Computed values

HSE06 hybrid DFT predicts that orthorhombic SrCeO<sub>3</sub> has a net spin moment of 0.00 μB/atom.
r2SCAN meta-GGA predicts that Cs1 Np1 O6 U1 in Imma, no. 74 has a net spin moment of 0.00 μB/atom.